compound, space group, functional, remark, result
2H-WTe2, P63/mmc, rev-vdW-DF2, -, unit-cell volume (Z = 2) 153.8 Å³; volume per atom 25.63 Å³
K2NiF4-type Sr2TiO4, -, DFT (r2SCAN), -, unit-cell volume 190.3 Å³; number of atoms in the cell 14; volume per atom 13.59 Å³
Ge10Sn3SiC2, Cm, GFN1-xTB (tight binding), -, unit-cell volume 698.3 Å³; number of formula units Z 2
Ge5S4Te, I-4m2, hybrid DFT (HSE06), doubtful: it relaxed to a cell whose proportions differ from the given one's by over 8%, unit-cell volume (20 atoms) 462.2 Å³
MoVC, P3m1, DFT (r2SCAN), -, unit-cell volume (Z = 1) 34.84 Å³; volume per atom 11.61 Å³
LaAc2ThP4, P2/m, r²SCAN+rVV10, -, unit-cell volume 227.5 Å³; number of formula units Z 1; volume per atom 28.44 Å³
Nb5W3, R-3m, DFT (r2SCAN), -, "unit-cell volume (hexagonal axes, Z = 3) 410.4 Å³; volume per atom 17.10 Å³"
LuInO3, P6_3/mmc, SevenNet-0 (machine-learned potential), -, unit-cell volume (10 atoms) 140.7 Å³; volume per atom 14.07 Å³